{"formula": "rhombohedral B2 N2 Ti3", "sg": "R-3m", "xc": "PBE", "magnetic moment [μB per formula unit]": 0.00}
{"formula": "monoclinic Co1 Pt2 Rh1", "sg": "C2/m", "xc": "LDA", "remark": "another spin order may be lower", "net magnetic moment [μB per formula unit]": 2.56}
{"formula": "Heusler Ru2MnGa", "sg": "Fm-3m", "xc": "HSE06", "remark": "in its own antiferromagnetic order", "total magnetic moment per formula unit [μB]": 0.00}
{"formula": "orthorhombic Ba2 Sn1", "sg": "Pnma", "xc": "r2SCAN", "net moment [μB/formula unit]": 0.00}
{"formula": "Co3Cu3Sn2", "sg": "Pmm2", "xc": "PBEsol", "remark": "another spin order may be lower", "magnetic moment per formula unit [μB]": 2.41}
{"formula": "rhombohedral Ba1 Mn4 O8", "sg": "R-3m", "xc": "PBEsol", "remark": "another spin order may be lower", "magnetic moment [μB/formula unit]": 10.00}
{"formula": "CoNi4Cu", "sg": "Pmmm", "xc": "r2SCAN", "magnetic moment per formula unit [μB]": 4.39}
{"formula": "Cr2GeC MAX phase", "xc": "r2SCAN", "total spin moment per formula unit [μB]": 0.00}
{"formula": "Co3PdNi", "sg": "Cmcm", "xc": "PBEsol", "remark": "another spin order may be lower", "total spin moment [μB/formula unit]": 6.03}
{"formula": "tetragonal Ag2 Pd5 Sm1", "sg": "I4/mmm", "xc": "r2SCAN", "remark": "4f moments left out", "total spin moment [μB/formula unit]": 0.00}
{"formula": "Gd2ZrO5", "sg": "P21/c", "xc": "HSE06", "remark": "the magnetic order is undecided", "magnetic moment [μB per formula unit]": 0.00}
{"formula": "orthorhombic Ir1 Sb1 Sr1", "sg": "Pnma", "xc": "r2SCAN+rVV10", "total magnetic moment per formula unit [μB]": 0.00}
{"formula": "Ca19CrS20", "sg": "P21", "xc": "r2SCAN", "remark": "the magnetic order is undecided", "magnetic moment [μB/formula unit]": 4.0}
{"formula": "WRe3", "sg": "P63/mmc", "xc": "r2SCAN", "magnetic moment [μB/formula unit]": 0.00}
{"formula": "tetragonal La1 N1 Ni1", "sg": "P42/mmc", "xc": "r2SCAN+rVV10", "magnetic moment [μB/formula unit]": 0.00}
{"formula": "Cs2UBr6", "sg": "Fm-3m", "xc": "PBEsol", "net magnetic moment [μB per formula unit]": 2.00}
{"formula": "tetragonal F1 I1 Sb1 Se1 Sr1", "sg": "P4/nmm", "xc": "r2SCAN+rVV10", "net moment [μB/formula unit]": 0.00}
{"formula": "orthorhombic Mn3 Ru1 Ti4", "sg": "Pmmm", "xc": "r2SCAN", "net magnetic moment [μB/formula unit]": 2.61}
{"formula": "cubic perovskite RbPbBr3", "xc": "r2SCAN+rVV10", "total spin moment [μB/formula unit]": 0.00}
{"formula": "tetragonal Ca1 Co2 Ni2", "sg": "I4/mmm", "xc": "r2SCAN", "net moment per formula unit [μB]": 4.87}
{"formula": "GdHfB8", "sg": "Cmmm", "xc": "r2SCAN", "net magnetic moment [μB/formula unit]": 0.00}
{"formula": "tetragonal B4 C1 N2", "sg": "I41/amd", "xc": "PBEsol", "total magnetic moment [μB/formula unit]": 0.00}
{"formula": "hexagonal K1 Ni3 Sn5", "sg": "P6/mmm", "xc": "PBE", "total magnetic moment per formula unit [μB]": 0.00}
{"formula": "tetragonal Bi3 Li4", "sg": "P4/mmm", "xc": "vdW-DF3-opt2", "total magnetic moment [μB/formula unit]": 0.00}